Simulation summary

TaMoCo6 (P-6m2) / r2SCAN / volume of the conventional unit cell: 94.08 Å³ / number of atoms in the cell: 8
V-phase Sc2AlSi2 / MACE-MPA-0 (machine-learned potential) / cell volume: 173.3 Å³ / number of formula units Z: 2
Tc4Os3Al (C2/m) / r2SCAN / unit cell volume: 451.2 Å³ / number of atoms in the cell: 32
Nb6PdAu (Pm-3) / LDA / unit cell volume (Z = 1): 134.1 Å³
Cd2Pb2SeTe3 (Fmm2) / r2SCAN / unit cell volume: 1259 Å³ / number of formula units Z: 4
InAl2As3 (Cc) / r2SCAN / unit cell volume: 588.7 Å³ / number of atoms in the cell: 24 / volume per atom: 24.53 Å³
Mg6SeTe5 (Cm) / PBEsol / unit cell volume: 770.1 Å³ / number of atoms in the cell: 24 / volume per atom: 32.09 Å³
PbBiMnO4 (P21/c) / r²SCAN+U / unit cell volume (Z = 4): 452.2 Å³ / volume per atom: 16.15 Å³
Zr2PtSb4 (C2/m) / r²SCAN+rVV10 / unit-cell volume (14 atoms): 326.5 Å³ / volume per atom: 23.32 Å³
Nb2W (I4/mmm) / HISS / unit cell volume (Z = 2): 102.4 Å³ / volume per atom: 17.07 Å³
CaCo2Ge2 (I4/mmm) / r2SCAN / unit-cell volume (Z = 2): 160.1 Å³
NaSnSbTe3 (P3m1) / r²SCAN+rVV10 / volume of the conventional unit cell (Z = 1): 188.9 Å³
Sc11Te16 (C2/m) / r²SCAN+rVV10 / cell volume: 1592 Å³ / number of formula units Z: 2 / volume per atom: 29.49 Å³
SnGe7 (P3m1) / PET-OMAD-S (machine-learned potential) / cell volume V: 193.9 Å³ / number of formula units Z: 1
TiTa3W4 (Immm) / r2SCAN / unit cell volume (16 atoms): 266.1 Å³
Hf2ZrTiN2 (Amm2) / PET-OMat-S (machine-learned potential) / cell volume (12 atoms): 178.8 Å³